First-principles data

amorphous zinc indium tin oxide (In/(Zn+In+Sn) = 0.14, Sn/(Zn+In+Sn) = 0.08)
functional: r²SCAN+rVV10
remark: a learned potential made the glass
vibrational specific heat (harmonic, T = 100 K): 0.215 J g⁻¹ K⁻¹
vibrational specific heat (harmonic, T = 150 K): 0.305 J g⁻¹ K⁻¹
vibrational specific heat (harmonic, T = 200 K): 0.372 J g⁻¹ K⁻¹
vibrational specific heat (harmonic, T = 250 K): 0.420 J g⁻¹ K⁻¹
vibrational specific heat (harmonic, T = 300 K): 0.454 J g⁻¹ K⁻¹
vibrational specific heat (harmonic, T = 400 K): 0.495 J g⁻¹ K⁻¹